formula; space group; case; method; volume [Å³ per atom]
MgMnAu2; P4/mmm; -; r²SCAN; 17.0
V2GaC MAX phase; -; under biaxial strain of +2.4% in the (10-10) plane; MACE-MPA-0 (machine-learned potential); 12.3